DFT results

the Bethe-Salpeter equation for an X-ray absorption spectrum (on r2SCAN's bands) run on hexagonal trifluorosulfonium tetrafluoroborate in P63mc, hexagonal finished: BSE absorption cross-section at the first S K-edge peak = 1.50 Mb